DFT results

With r2SCAN meta-GGA, we obtain for GaAl2C (space group P-3m1) a magnetic moment of 0.00 μB/formula unit.

Calculations on CuCd2GaTe4 (space group I-4) with r2SCAN meta-GGA yield a magnetic moment of 0.00 μB/formula unit.

With DFT (PBEsol), we obtain for thiospinel CuV2S4 a magnetic moment of 0.00 μB/formula unit.

With r2SCAN+U, we obtain for Sr(VO)2(PO4)2 (space group Fdd2) a magnetic moment of 2.00 μB/formula unit.

With r2SCAN meta-GGA, we obtain for TiIrSn (space group C2/m) a magnetic moment of 0.00 μB/formula unit.

Calculations on NbV3Au4 (space group I4/mmm) with r2SCAN meta-GGA (remark: another spin order may be lower) yield a magnetic moment of 5.36 μB/formula unit.

Calculations on CdP4 (space group P21/c) with r2SCAN+rVV10 yield a magnetic moment of 0.00 μB/formula unit.

Calculations on YHf6Pt7Ge7 (space group R3) with r2SCAN meta-GGA yield a magnetic moment of 0.00 μB/formula unit.

Calculations on Hf3SnN (space group Cmcm) with r2SCAN meta-GGA yield a magnetic moment of 0.00 μB/formula unit.

With r2SCAN meta-GGA, we obtain for ScFeGe (space group P-62m) a magnetic moment of 0.00 μB/formula unit.

With HSE06 hybrid DFT, we obtain for TiMoPt4Ag2 (space group P-4m2) (remark: another spin order may be lower) a magnetic moment of 4.17 μB/formula unit.

With r2SCAN meta-GGA, we obtain for VRhPt (space group Cmmm) a magnetic moment of 0.00 μB/formula unit.